Simulation summary

According to DFT-r2SCAN, Mo₄Nb₃Li₃B₂₀ in #10 has a cell volume V of 268.8 Å³ and a number of formula units Z of 1.

At the r²SCAN+U level, MnNaIO₆ in #149 shows a cell volume V of 112.0 Å³ and a number of atoms in the cell of 9.

According to DFT-PBE, SnSi₃O₈ in #10 has a cell volume V of 109.1 Å³ and a number of formula units Z of 1.

According to PBE+U, Y4Ni3O10 in I4/mmm has a cell volume V (Z = 2) of 383.5 Å³.

According to MACE-MPA-0 (machine-learned potential), PtNi3Ge2Si2 in Pm has a cell volume V of 109.5 Å³, a number of atoms in the cell of 8 and a volume per atom of 13.69 Å³.

At the DFT-PBEsol level, MoSi2-type PdTi₂ in #139 shows a cell volume V (Z = 2) of 93.34 Å³.

At the DFT-r2SCAN level, Li2PdBr4 in I4/m shows a cell volume V of 364.4 Å³ and a number of atoms in the cell of 14.

At the DFT-HSE06 level, Sc₆LuLa₁₇O₃₆ in #1 shows a cell volume V (Z = 1) of 973.8 Å³.

According to r²SCAN+rVV10, Ni₂V₂O₇ (nickel pyrovanadate) in #147 has a cell volume V of 235.0 Å³ and a number of atoms in the cell of 22.

At the rev-vdW-DF2 level, WF₅ (tungsten pentafluoride) in #12 shows a cell volume V of 663.6 Å³ and a number of atoms in the cell of 48.

According to DFT-PBE, Hf2ZrSiO8 in Amm2 has a cell volume V of 268.7 Å³ and a number of atoms in the cell of 24.

At the DFT-PBE level, NbW2 in Fmmm shows a cell volume V (Z = 4) of 200.1 Å³.

At the DFT-r2SCAN level, CuRhLa in #62 shows a cell volume V (12 atoms) of 234.5 Å³.

According to DFT-r2SCAN, Co₂Mo₂Zr₃Si₂ in #129 has a cell volume V of 290.2 Å³, a number of formula units Z of 2 and a volume per atom of 16.12 Å³.

According to r²SCAN+rVV10, orthorhombic lanthanum ferrite has a cell volume V (20 atoms) of 240.4 Å³.

According to DFT-HSE06, pyrite-type SnN₂ has a cell volume V (12 atoms) of 129.5 Å³ and a volume per atom of 10.80 Å³.

At the r²SCAN+rVV10 level, Ba2Bi in I4/mmm shows a cell volume V (12 atoms) of 533.3 Å³.

At the DFT-r2SCAN level, Zn₂Hg₃S₅ in #160 shows a cell volume V (hexagonal axes) of 700.7 Å³ and a number of formula units Z of 3.

At the r²SCAN+rVV10 level, YI₉ in #167 shows a cell volume V (hexagonal axes) of 2705 Å³ and a number of atoms in the cell of 60.

According to MACE-MPA-0 (machine-learned potential), Cu₄W in #139 has a cell volume V of 128.1 Å³ and a number of formula units Z of 2.

At the DFT-PBE level, Lu6AuCd in Pm-3 shows a cell volume V (8 atoms) of 206.8 Å³.

According to DFT-PBE, CuAlO₂ (cuprous aluminate) in #99 has a cell volume V (4 atoms) of 43.94 Å³.

According to r²SCAN+D3(BJ), Rh₅ZrSc₄ in #123 has a cell volume V (Z = 1) of 165.2 Å³.

According to DFT-r2SCAN, Ga₃RuSm₂ in #194 has a cell volume V (Z = 2) of 230.8 Å³.